Simulation summary

1. Al3 Ga1 N4 [Pm]: r²SCAN shifted to the HSE06 gap static refractive index n(0) 2.05, high-frequency dielectric constant ε∞ 4.20, refractive index at a wavelength of 589 nm 2.09, long-wavelength birefringence 0.034, birefringence (λ = 589 nm) 0.038, reciprocal dispersive power 40
2. C16H14CdN2O6 [C2/c]: r²SCAN+rVV10 shifted to the HSE06 gap static refractive index n(0) 1.85, high-frequency dielectric constant ε∞ 3.41, refractive index at a wavelength of 589 nm 1.92, long-wavelength birefringence 0.407, birefringence (λ = 589 nm) 0.499, reciprocal dispersive power 14
3. Ag1 C2 Na2 O6 [P2_1/c]: r²SCAN shifted to the HSE06 gap static refractive index n(0) 1.80, high-frequency dielectric constant ε∞ 3.22, refractive index at a wavelength of 589 nm 2.01, long-wavelength birefringence 0.306, birefringence (λ = 589 nm) 0.473, direct absorption edge (α = 1 μm⁻¹) 2.19 eV
4. F6 In1 K2 Li1 [Fm-3m]: r²SCAN shifted to the HSE06 gap static refractive index n(0) 1.45, high-frequency dielectric constant ε∞ 2.10, refractive index at a wavelength of 589 nm 1.45, reciprocal dispersive power 96, direct absorption edge (α = 1 μm⁻¹) 8.21 eV, theoretical blueshift of the absorption onset from the bandgap 0.34 eV
5. I1 O1 Pa1 Te1 [R3m]: r²SCAN+rVV10 shifted to the HSE06 gap static refractive index n(0) 3.48, high-frequency dielectric constant ε∞ 12.1, refractive index at a wavelength of 589 nm 3.29, long-wavelength birefringence 0.153, birefringence (λ = 589 nm) 0.201, direct absorption edge (α = 1 μm⁻¹) 0.87 eV
6. Ca2 Ge1 Se3 [Immm]: r²SCAN+rVV10 shifted to the HSE06 gap static refractive index n(0) 2.98, high-frequency dielectric constant ε∞ 8.89, refractive index at a wavelength of 589 nm 4.13, long-wavelength birefringence 0.591, birefringence (λ = 589 nm) 2.762, direct absorption edge (α = 1 μm⁻¹) 1.99 eV
7. F6 In1 Mn1 V1 [C2]: r²SCAN+U shifted to the HSE06 gap static refractive index n(0) 1.61, high-frequency dielectric constant ε∞ 2.58, refractive index at a wavelength of 589 nm 1.64, long-wavelength birefringence 0.039, birefringence (λ = 589 nm) 0.050, reciprocal dispersive power 23
8. Mn1 Na2 Se4 Th1 [P2/m]: r²SCAN+rVV10 shifted to the HSE06 gap static refractive index n(0) 2.44, high-frequency dielectric constant ε∞ 5.94, refractive index at a wavelength of 589 nm 2.62, long-wavelength birefringence 0.170, birefringence (λ = 589 nm) 0.244, direct absorption edge (α = 1 μm⁻¹) 2.68 eV
9. Tl3Pm2TbTe6 [C2/m]: r²SCAN+rVV10 shifted to the HSE06 gap static refractive index n(0) 3.01, high-frequency dielectric constant ε∞ 9.06, refractive index at a wavelength of 589 nm 3.55, long-wavelength birefringence 0.036, birefringence (λ = 589 nm) 0.031, direct absorption edge (α = 1 μm⁻¹) 2.22 eV
10. B4 Ce1 Mo3 O12 [R32]: r²SCAN+U shifted to the HSE06 gap static refractive index n(0) 1.84, high-frequency dielectric constant ε∞ 3.38, refractive index at a wavelength of 589 nm 1.86, long-wavelength birefringence 0.061, birefringence (λ = 589 nm) 0.064, reciprocal dispersive power 56
11. Ce1 Cr1 F5 [C2/c]: r²SCAN+U shifted to the HSE06 gap static refractive index n(0) 1.49, high-frequency dielectric constant ε∞ 2.22, refractive index at a wavelength of 589 nm 1.50, long-wavelength birefringence 0.008, birefringence (λ = 589 nm) 0.004, reciprocal dispersive power 47
12. Cd1 Cl6 Cr1 Cs1 [P312]: r²SCAN+U+rVV10 shifted to the HSE06 gap static refractive index n(0) 1.72, high-frequency dielectric constant ε∞ 2.94, refractive index at a wavelength of 589 nm 1.75, long-wavelength birefringence 0.015, birefringence (λ = 589 nm) 0.018, reciprocal dispersive power 29